[DFT-PBEsol] W4Rh [I4/m]: conventional cell volume = 153.9 Å³, number of atoms in the cell = 10
[PET-OMat-S (machine-learned potential)] Pt2InGa3 [Pn-3m]: conventional cell volume = 234.2 Å³, number of formula units Z = 2, volume per atom = 19.52 Å³